1. triclinic C$_{15}$H$_{11}$Cl$_{2}$NO$_{2}$ (No. 2): r²SCAN+rVV10 shifted to the HSE06 gap refractive index at 589 nm (at 23° from c) 1.64, refractive index at 589 nm (nearly perpendicular to the bc plane) 1.98, refractive index at 589 nm (at 29° from b) 2.04
2. Ag3MoO3F3 (R3): r²SCAN shifted to the HSE06 gap refractive index at 589 nm (across c) 2.25, refractive index at 589 nm (along c) 1.96
3. C11H9F3N4O2 (P-1): r²SCAN+rVV10 shifted to the HSE06 gap refractive index at 589 nm (at 40° from b) 1.50, refractive index at 589 nm (at 34° from c) 2.03, refractive index at 589 nm (at 53° from a) 2.50
4. PdPO4·H2O (C2/c): r²SCAN shifted to the HSE06 gap refractive index at 589 nm (along b) 2.14, refractive index at 589 nm (at 19° from a) 2.22, refractive index at 589 nm (at 41° from c) 2.38
5. La2SiBr2 (P-3m1): r²SCAN+rVV10 shifted to the HSE06 gap refractive index at 589 nm (across c) 2.08, refractive index at 589 nm (along c) 3.06
6. triclinic SFWO (No. 2): r²SCAN+U shifted to the HSE06 gap refractive index at 589 nm (at 42° from c) 2.43, refractive index at 589 nm (at 19° from a) 2.46, refractive index at 589 nm (at 49° from c) 2.64
7. monoclinic C$_{4}$H$_{7}$N$_{3}$O$_{5}$S (No. 9): r²SCAN+rVV10 shifted to the HSE06 gap refractive index at 589 nm (at 34° from c) 1.49, refractive index at 589 nm (along b) 1.76, refractive index at 589 nm (at 54° from a) 1.90
8. rhombohedral K$_{4}$Au$_{3}$I (No. 166): r²SCAN shifted to the HSE06 gap refractive index at 589 nm (across c) 2.73, refractive index at 589 nm (along c) 2.69